Simulation summary

Calculations on gadolinium oxytelluride in I4/mmm, no. 139 (temperature: 300) with Boltzmann equation in PET-OMat, on a structure that the potential relaxed and DFT didn't yield a proportion of lattice thermal conductivity due to interband phonon tunnelling at 300 K (Boltzmann transport, machine-learned interatomic potential) of 1.45 %, a τ_4ph⁻¹/τ_tot⁻¹ for heat-carrying phonons at T = 300 K (machine-learned potential, Boltzmann equation) of 11.4 %, a MFP below which phonons contribute 50% of κ_lat at 300 K (ML potential, BTE) of 20.1 nm, a 300 K lattice thermal conductivity (LTC) along a from the Peierls–Boltzmann equation using a machine-learned potential of 11.67 W/mK, a lattice thermal conductivity along the b axis at 300 K from the Boltzmann transport equation with a machine-learning potential of 11.67 W/mK and a lattice thermal conductivity along the c axis at 300 K (BTE, MLIP) of 3.86 W/mK.
With Boltzmann equation in PET-MAD, on a structure that the potential relaxed and DFT didn't, we obtain for yttrium sesquisulfide in C2/m, no. 12 (temperature: 300) a proportion of lattice thermal conductivity due to interband phonon tunnelling at 300 K (Boltzmann transport, machine-learned interatomic potential) of 5.25 %, a τ_4ph⁻¹/τ_tot⁻¹ for heat-carrying phonons at T = 300 K (machine-learned potential, Boltzmann equation) of 6.6 %, a MFP below which phonons contribute 50% of κ_lat at 300 K (ML potential, BTE) of 19.4 nm, a 300 K lattice thermal conductivity (LTC) along a from the Peierls–Boltzmann equation using a machine-learned potential of 2.73 W/mK, a lattice thermal conductivity along the b axis at 300 K from the Boltzmann transport equation with a machine-learning potential of 4.96 W/mK and a lattice thermal conductivity along the c axis at 300 K (BTE, MLIP) of 1.58 W/mK.